Calculated properties

1. NbTa3Ge2C2 in P3m1: r2SCAN ρλ along the worst axis 16.0 ×10⁻¹⁶ Ω m²